DFT results

Compound & Space group & Method & Relative total energy (C2/m phase taken as zero) [meV/atom] \\
\hline
InLuO$_{3}$ & P6$_{3}$/mmc, No. 194 & DFT (PBE) & -16.73 \\